Simulation summary

strontium amide (space group P21/c, No. 14)
functional: DFT (r2SCAN)
vibrational free energy (50 K): 187 meV/atom
vibrational free energy (100 K): 185 meV/atom
vibrational free energy (200 K): 176 meV/atom
vibrational free energy (298 K): 160 meV/atom
vibrational free energy (600 K): 86 meV/atom
vibrational free energy (1000 K): -56 meV/atom

strontium gallate (space group P21/c, No. 14)
functional: revPBE
formation energy: -2.09 eV per atom

ZnGeN2 (space group R-3m)
functional: PET-OMAD-S+D3(BJ) (machine-learned potential)
lowest optical phonon at the zone centre (negative if imaginary): 114.5 cm⁻¹

H3Te2 (space group P1)
functional: rev-vdW-DF2
density: 4.207 g/cm³
mean distance to the nearest neighbour: 1.701 Å
lattice constant a: 4.649 Å
lattice constant b: 7.045 Å
mean distance from the Te site to its first shell of neighbours: 1.701 Å

Li2ThN2 (lithium thorium nitride) (space group P-3m1, No. 164)
functional: hybrid DFT (HSE06)
calculated band gap: 3.28 eV

Ti7Al6 (space group R-3m), (02-21) surface
functional: DFT (r2SCAN)
surface energy: 1.79 J/m²

ML MoSSe (S side down)/Ag (100) interface
functional: r2SCAN+rVV10
unrelaxed work of separation: 0.801 J/m²
spacing: 2.57 Å
work function of the contact: 4.36 eV

ordered OsSiTe0.5Se0.5 (space group P21, No. 4)
functional: DFT (PBEsol)
net magnetic moment: 0.00 μB per atom

ScHfCoIr (space group F-43m), (111) surface, ending in Sc over Ir
functional: DFT (r2SCAN)
work function: 2.85 eV

Fe3Al2Si4 (iron aluminum silicide) (space group Cmcm, No. 63)
functional: DFT (r2SCAN)
shear modulus: 125 GPa
Young's modulus: 307 GPa
Poisson ratio: 0.23
density: 5.06 g/cm³
hydrostatic bulk modulus: 190 GPa
universal anisotropy index: 0.10

Be2Br3Cl (space group Cm)
functional: r2SCAN+rVV10
shear modulus: 7.3 GPa
Young's modulus: 18.2 GPa
Poisson ratio: 0.25
density: 3.21 g/cm³
hydrostatic bulk modulus: 10.4 GPa
universal anisotropy index: 3.1

Ge2Si3Sn2 (space group Cm, No. 8), neutral V(Sn) (next to 3 Si and 1 Sn), calculated in a cell of 42 atoms
functional: DFT (r2SCAN)
calculated gap between filled and empty levels: 0.000 eV

HfO2 covered by Ba
functional: r2SCAN with HSE06 band edges
remark: a learned potential made the glass; doubtful
hole barrier: 4.571 eV

Y2ZrP3 (yttrium zirconium phosphide) (space group I4/mmm, No. 139), biaxially strained by +1% in the (001) plane, cell otherwise fixed
functional: DFT (r2SCAN)
lowest optical phonon at the zone centre (negative if imaginary): 105.8 cm⁻¹

lithium tungsten oxide-IV (space group C2/c, No. 15)
functional: DFT (r2SCAN)
remark: without LO-TO splitting
highest zone-center phonon frequency: 897 cm⁻¹

Ba-Ca-Ni compound BaCa3Ni (space group Pmn21, No. 31)
functional: r2SCAN+rVV10
mean Bader charge (Ba): 0.69 e
mean Bader charge (Ca): 0.72 e
mean Bader charge (Ni): -2.84 e